DFT results

## Ce2At3Br3 in P-6
r2SCAN+rVV10 results
energy above the convex hull: 12 meV/atom
density: 6.71 g/cm³

## Al2O3–crystalline Ta3MoN4 interface, with 4.5 O/nm² at the interface
r2SCAN with HSE06 band edges results
remark: a learned potential made the glass; doubtful
p-type SBH: 3.423 eV

## β-K2SO4-type Cs2SeO4 in Pnma
r²SCAN results
calculated smallest direct gap: 4.91 eV

## Ba2TiSnO6 in Fm-3m, absolute temperature 600 K
r²SCAN results
ω at 50% κ_ph accumulation (100 nm grains): 93 1/cm
ω at 90% κ_ph accumulation (100 nm grains): 313 1/cm

## Sr2BN2F in Pnma, N(B) defect
r2SCAN with HSE06 band edges results
trap level E_t − E_v (2+/+): 1.24 eV
trap depth E_c − E_t (2+/+): 2.50 eV
trap level E_t − E_v (+/0): 1.25 eV
trap depth E_c − E_t (+/0): 2.49 eV
trap level E_t − E_v (0/-): 3.15 eV
trap depth E_c − E_t (0/-): 0.59 eV

## Co4NiAl5 in P4/mmm
r²SCAN results
shortest Co–Al distance: 2.44 Å
shortest Ni–Al distance: 2.48 Å

## MgCoZn2 in I4/mmm
r²SCAN results
magnesium electric field gradient (V_zz): 1.46 ×10²¹ V/m²
magnesium electric field gradient (EFG) asymmetry parameter: 0.00
absolute value of eQV_zz/h at the magnesium nucleus: 7.02 MHz
Mg NQR frequency ν_NQR (highest line): 2.10 MHz
cobalt electric field gradient (V_zz): -4.58 ×10²¹ V/m²
cobalt electric field gradient (EFG) asymmetry parameter: 0.01

## RuIr2CuAl4 in P4mm
r²SCAN results
ΔH_f: -0.8 eV atom⁻¹

## Ni2P2Se3S3 in P1, (112) surface, ending in S (out of PS) over Se, Ni, P (out of PS) and Se and, on the other side, ending in S (out of PS) over Se, Ni, P (out of PS) and S
r2SCAN+rVV10 results
average surface formation energy: 0.43 J/m^2
occupied surface-state energy relative to the VBM: 0.16 eV
surface LUMO depth below the bulk conduction band minimum: 0.40 eV
mean direction-averaged surface stress (tensile positive): -0.1 N/m

## Li3MgAu2 in P-3m1
r²SCAN results
density: 7.55 g/cm³
energy above the lowest-energy combination of other phases: 6 meV/atom
cohesion energy: 2.69 eV atom⁻¹
D(E_F): 0.28 per eV per atom

## Y9In3N2 in P-3m1, Pb(In) defect (site 2 of 2), 1/6 substitution
SCAN+rVV10 results
DOS near E_F (about ±0.4 eV): 0.728 states/eV per atom

## Ti2SiC in R3m
PBEsol results
elastic stiffness constant C13: 101.2 GPa
elastic stiffness constant C33: 350.4 GPa
elastic stiffness constant C44: 139.6 GPa
ν (Hill average): 0.204
longitudinal wave velocity of the polycrystalline aggregate: 8.797 km/s
polycrystalline transverse sound velocity: 5.367 km/s